Computed values

Task: estimate the r2SCAN+rVV10 result for PbGd2Br2 (P-3m1).
Answer: largest sphere-integrated spin magnetic moment 7.08 μB

Q: What does DFT-r2SCAN give for TaV4Sb4 (No. 87)?
A: The largest sphere-integrated spin magnetic moment is 1.49 μB and the energy by which the best altermagnetic configuration is favored over the best non-altermagnetic one is -72 meV per magnetic atom.

Task: estimate the DFT-r2SCAN result for Zr6FeRu5 (No. 71).
Answer: largest sphere-integrated spin magnetic moment 1.51 μB

Task: estimate the r2SCAN+rVV10 result for Rb3TlNp2S6 (No. 12).
Answer: largest sphere-integrated spin magnetic moment 2.87 μB

Task: estimate the r2SCAN+U result for PbNi2F6 (No. 162).
Answer: largest sphere-integrated spin magnetic moment 1.75 μB

Q: What does r2SCAN+U give for K2PuI4Br2 (No. 12)?
A: The largest sphere-integrated spin magnetic moment is 4.18 μB.

Q: What does DFT-r2SCAN give for FeNi2Ir3 (C2/m)?
A: The largest sphere-integrated spin magnetic moment is 3.19 μB.

Task: estimate the DFT-r2SCAN result for Hf5TaFe6 (Cmmm).
Answer: largest sphere-integrated spin magnetic moment 1.20 μB

Task: estimate the DFT-r2SCAN result for CsCmNb2O7 (No. 26).
Answer: largest sphere-integrated spin magnetic moment 6.37 μB, avg. spin splitting (VBM − 1 eV to VBM) 0.019 eV, mean spin splitting ⟨ΔE_s⟩ of the empty bands (lowest 1 eV) 0.007 eV and energy by which the best altermagnetic configuration is favored over the best non-altermagnetic one 0.0 meV per magnetic atom

Task: estimate the r2SCAN+U result for Sr2GdMoO6 (No. 14).
Answer: largest sphere-integrated spin magnetic moment 6.83 μB and energy by which the best altermagnetic configuration is favored over the best non-altermagnetic one -1.5 meV per magnetic atom

Q: What does DFT-r2SCAN give for YSc2Cu (No. 62)?
A: The largest sphere-integrated spin magnetic moment is 0.20 μB, the avg. spin splitting (VBM − 1 eV to VBM) is 0.030 eV, the mean spin splitting ⟨ΔE_s⟩ of the empty bands (lowest 1 eV) is 0.028 eV and the energy by which the best altermagnetic configuration is favored over the best non-altermagnetic one is 4.1 meV per magnetic atom.

Task: estimate the r2SCAN+rVV10 result for PdTcI6 (No. 12).
Answer: largest sphere-integrated spin magnetic moment 2.19 μB

Task: estimate the DFT-r2SCAN result for lithium ruthenate (No. 12).
Answer: largest sphere-integrated spin magnetic moment 0.58 μB

Q: What does DFT-r2SCAN give for AgPdV2S4 (P-3m1)?
A: The largest sphere-integrated spin magnetic moment is 0.50 μB.

Q: What does r2SCAN+rVV10 give for Y3ZnTe (No. 12)?
A: The largest sphere-integrated spin magnetic moment is 0.23 μB.

Task: estimate the r2SCAN+U result for SrCu4TiO(PO4)4 (No. 90).
Answer: largest sphere-integrated spin magnetic moment 0.73 μB, avg. spin splitting (VBM − 1 eV to VBM) 0.005 eV, mean spin splitting ⟨ΔE_s⟩ of the empty bands (lowest 1 eV) 0.005 eV and energy by which the best altermagnetic configuration is favored over the best non-altermagnetic one 0.0 meV per magnetic atom